{"formula": "RbSm2CuS4", "sg": "No. 63", "case": "T = 300 K", "xc": "r²SCAN", "frequency below which heat is carried (50%) [cm-1]": 43, "frequency below which heat is carried (90%) [cm-1]": 92}